Ti2Rh9Sn (#123) was studied in DFT-r2SCAN, where its mean Bader charge (Ti) equals 1.57 e, its mean Bader charge (Rh) equals -0.45 e and its mean Bader charge (Sn) equals 0.87 e.
Within r2SCAN+rVV10, Nb4SiTe4 (Pbam) is found to have a mean phonon frequency (Nb) of 198 cm-1, a mean phonon frequency (Si) of 400 cm-1 and a mean phonon frequency (Te) of 111 cm-1.
K4OIBr (I4mm) was studied in r2SCAN+rVV10, where its volume equals 32.0 Å³ per atom.
TlAgPu2Cl8 (#10) was studied in DFT-HSE06, where its calculated band gap equals 3.39 eV.
Within r2SCAN+rVV10, the BaMg2As2(10-11)/TiO2(100) [P4_2/mnm] interface is found to have a work of separation of 0.66 J/m², a shortest distance across of 2.01 Å and an interface dipole of -1.52 eV.
LaZnSbO (P4/nmm) (at 600 K) was studied in DFT-r2SCAN, where its lattice thermal conductivity (a) equals 2.3 W/(m K), its lattice thermal conductivity (b) equals 2.3 W/(m K) and its lattice thermal conductivity (c) equals 0.69 W/(m K).
Sr3CaAu4 (#229) was studied in DFT-r2SCAN, where its states at the Fermi level per eV per atom of its element (Sr 4d) equals 0.84, its states at the Fermi level per eV per atom of its element (Ca 3d) equals 0.68 and its states at the Fermi level per eV per atom of its element (Au 5d) equals 0.048.
Sc3SiTe2 (#12) was studied in DFT-r2SCAN, where its net magnetic moment equals 0.00 μB per atom.